Calculated properties

crystal & space group & theory & result \\
\hline
Ca$_2$Mg$_3$Ga$_2$ & C2/m, #12 & r2SCAN & abs(C$_Q$) for Ga 16.7 MHz; highest NQR transition frequency for Ga 8.94 MHz \\
SrPdPtIn$_2$ & P4/nmm, #129 & r2SCAN & abs(C$_Q$) for Pd 109 MHz; highest NQR transition frequency for Pd 32.8 MHz \\
Sc3RhAl3Ge2 & P-62m & r2SCAN & abs(C$_Q$) for Ge 27.1 MHz; highest NQR transition frequency for Ge 4.52 MHz \\
Mg2Ir3PdSi4 & P-4m2 & r2SCAN & abs(C$_Q$) for Pd 155 MHz; highest NQR transition frequency for Pd 46.4 MHz \\
CaAl$_3$(BO$_3$)$_4$ & R32, #155 & r2SCAN & abs(C$_Q$) for Al 4.01 MHz; highest NQR transition frequency for Al 1.19 MHz \\
ScMg$_3$Pd$_4$ & P4/mmm, #123 & r2SCAN & abs(C$_Q$) for Pd 66.0 MHz; highest NQR transition frequency for Pd 18.1 MHz \\
Ta2NiTeSe4 & Cmcm & r²SCAN+rVV10 & abs(C$_Q$) for Ta 812 MHz; highest NQR transition frequency for Ta 168 MHz; principal EFG component V$_{zz}$ at the Te site 19.3 ×10²¹ V/m²; EFG asymmetry parameter η at the Te site 0.28 \\
C$_{15}$H$_{15}$NO & P2$_1$, #4 & r²SCAN+rVV10 & abs(C$_Q$) for N 3.33 MHz; highest NQR transition frequency for N 3.15 MHz \\